{"compound": "amorphous Si52La25Ba23 oxide", "method": "r²SCAN+rVV10", "remark": "a learned potential made the glass", "average Z*(Ba) [e]": 2.65, "average Z*(La) [e]": 3.90, "average Z*(O) [e]": -1.95, "average Z*(Si) [e]": 3.13}
{"compound": "Zn₃₄.₇In₁₂.₂O₅₃.₁ glass", "method": "r²SCAN+rVV10", "remark": "a learned potential made the glass", "average Z*(In) [e]": 3.17, "average Z*(O) [e]": -2.11, "average Z*(Zn) [e]": 2.10}
{"compound": "amorphous In36Al26Ga24Sn14 oxide", "method": "r²SCAN+rVV10", "remark": "a learned potential made the glass", "average Z*(Al) [e]": 2.86, "average Z*(Ga) [e]": 2.94, "average Z*(In) [e]": 3.26, "average Z*(O) [e]": -2.02, "average Z*(Sn) [e]": 3.96}
{"compound": "amorphous Zr65Ta35 oxide", "method": "r²SCAN+rVV10", "remark": "a learned potential made the glass", "average Z*(O) [e]": -2.55, "average Z*(Ta) [e]": 5.98, "average Z*(Zr) [e]": 5.30}